Calculated properties

Task: estimate the DFT (r2SCAN) result for BaAu2P4 (Fddd).
Answer: unit cell volume 1302 Å³ and number of formula units Z 8

Task: estimate the HSE12 result for Mo2Co3Cu (P-6m2) (remark: doubtful).
Answer: unit cell volume 82.60 Å³, number of atoms in the cell 6 and volume per atom 13.77 Å³

Task: estimate the r2SCAN+rVV10 result for GeSi2Se6 (#122).
Answer: unit cell volume 937.8 Å³ and number of formula units Z 4

Task: estimate the r2SCAN+rVV10 result for NdScTe3 (#62).
Answer: unit cell volume (20 atoms) 606.4 Å³

Task: estimate the hybrid DFT (HSE06) result for LuCuO3 (#62).
Answer: unit cell volume 219.6 Å³, number of atoms in the cell 20 and volume per atom 10.98 Å³

Task: estimate the PET-OMat-S (machine-learned potential) result for ScLaCrGa6 (F-43m).
Answer: unit cell volume (36 atoms) 684.2 Å³

Task: estimate the DFT (r2SCAN) result for Co2VO5 (#2).
Answer: unit cell volume (Z = 2) 151.2 Å³ and volume per atom 9.450 Å³

Q: What does r2SCAN+rVV10 give for Ta2Nb5 (#139)?
A: The unit cell volume is 250.0 Å³ and the number of formula units Z is 2.